Computed values

L10 manganese aluminum by r²SCAN => ρ_calc 4.90 g/cm³, decomposition energy (negative if stable) -66 meV per atom, cohesive energy (E_coh) 3.73 eV atom⁻¹, total density of states (TDOS) at EF 0.36 per eV per atom [experimental value: MnAl (τ (L1_0), P4/mmm): density 5.2 g/cm³]
Ti3Mn2CuO [#227] by r²SCAN => ρ_calc 6.04 g/cm³, cohesive energy (E_coh) 4.78 eV atom⁻¹, total density of states (TDOS) at EF 0.69 per eV per atom
Sr2Li2SiGe [#99] by r²SCAN => ρ_calc 3.274 g/cm³, average nearest-neighbor distance ⟨dNN⟩ 2.860 angstrom, length of lattice vector a 4.591 angstrom, c lattice constant 6.976 angstrom, ⟨d⟩ from the Li site to its 4 NNs 2.688 angstrom
Ba3Ge2Si2Se [#62] by r²SCAN => ρ_calc 4.46 g/cm³, decomposition energy (negative if stable) 15 meV per atom, cohesive energy (E_coh) 4.20 eV atom⁻¹
Y3MnC3 [#63] by r²SCAN => ρ_calc 5.32 g/cm³, decomposition energy (negative if stable) 22 meV per atom, cohesive energy (E_coh) 5.90 eV atom⁻¹, total density of states (TDOS) at EF 0.36 per eV per atom
Zr4Ta5Os2Al [#38] by r²SCAN => ρ_calc 12.21 g/cm³, decomposition energy (negative if stable) 17 meV per atom, cohesive energy (E_coh) 7.22 eV atom⁻¹, total density of states (TDOS) at EF 0.54 per eV per atom
amorphous Ge24As7Se40Te29 by r²SCAN+rVV10 (remark: a learned potential made the glass) => volumetric mass density 4.716 g/cm³, Young's modulus of elasticity 17.527 GPa, ⟨CN⟩ 2.560, average bond length 2.497 angstrom, energy of formation ΔEf -0.075 eV atom⁻¹
CaLaSe2 [P4/mmm] by r²SCAN => ρ_calc 5.089 g/cm³, average nearest-neighbor distance ⟨dNN⟩ 3.014 angstrom, length of lattice vector a 4.263 angstrom, c lattice constant 6.051 angstrom, ⟨d⟩ from the La site to its 6 NNs 3.018 angstrom